Ba₂CaBi₂ (#164)
functional: PBEsol+D3(BJ)
shear modulus (Hill average): 10.76 GPa
Young's modulus (Hill average): 28.83 GPa
elastic constant C11: 44.53 GPa
elastic constant C12: 27.14 GPa
elastic constant C13: 18.01 GPa
elastic constant C33: 53.65 GPa

dizinc pyrophosphate (Zn₂P₂O₇) (#14)
functional: MACE-MPA-0 (machine-learned potential)
shear modulus (Hill average): 44.91 GPa
Young's modulus (Hill average): 117.5 GPa
highest zone-centre vibration of the computed cell: 1163 cm⁻¹
Poisson's ratio (Hill average): 0.308
longitudinal speed of sound in a polycrystal: 6.332 km/s
transverse speed of sound in a polycrystal: 3.336 km/s

Cd₃Zn₃TeS₃Se₂ (#8)
functional: PET-OMat-S (machine-learned potential)
shear modulus (Hill average): 20.68 GPa
Young's modulus (Hill average): 54.69 GPa
highest zone-centre vibration of the computed cell: 290.8 cm⁻¹
energy of mixing from Cd3Zn3S4Se2 and Cd3Zn3Te4Se2 in the Cm structure: 8.594 meV/atom
Poisson's ratio (Hill average): 0.322
longitudinal speed of sound in a polycrystal: 4.007 km/s

MgZnO2 (P4/nmm), 2 + 2 superlattice
functional: PBEsol
shear modulus (Hill average): 93.93 GPa
Young's modulus (Hill average): 238.6 GPa
Poisson's ratio (Hill average): 0.270
longitudinal speed of sound in a polycrystal: 7.509 km/s
transverse speed of sound in a polycrystal: 4.213 km/s
elastic Debye temperature: 658.0 K

RbLiHgSe2 (I-4m2)
functional: PBEsol
shear modulus (Hill average): 12.81 GPa
Young's modulus (Hill average): 32.77 GPa
elastic constant C11: 57.02 GPa
elastic constant C12: 9.21 GPa
elastic constant C13: 14.02 GPa

Ag₃In₂GaTe₆ (#5)
functional: PBEsol
shear modulus (Hill average): 14.37 GPa
Young's modulus (Hill average): 39.04 GPa
highest zone-centre vibration of the computed cell: 200.1 cm⁻¹
energy of mixing from AgGaTe2 and AgInTe2 in the P-4m2 structure: -0.685 meV/atom
Poisson's ratio (Hill average): 0.358
longitudinal speed of sound in a polycrystal: 3.288 km/s

Pd₆SeS (#12), superlattice, 2/2 stacking
functional: PET-MAD-S 1.6 (machine-learned potential)
shear modulus (Hill average): 27.42 GPa
Young's modulus (Hill average): 75.83 GPa
Poisson's ratio (Hill average): 0.383
longitudinal speed of sound in a polycrystal: 3.884 km/s
transverse speed of sound in a polycrystal: 1.692 km/s
elastic Debye temperature: 224.6 K

SrLa₂ZrO₆ (#146)
functional: SevenNet-l3i5 (machine-learned potential)
shear modulus (Hill average): 43.66 GPa
Young's modulus (Hill average): 114.5 GPa
elastic constant C11: 198.0 GPa
elastic constant C12: 105.0 GPa
elastic constant C13: 61.77 GPa
elastic constant C33: 115.4 GPa